DFT results

Q: What does LDA give for IrFe8 (space group I4/mmm)?
A: The DOS within ~0.2 eV of EF is 1.568 states/eV per atom and the largest on-site spin moment is 0.005 μB.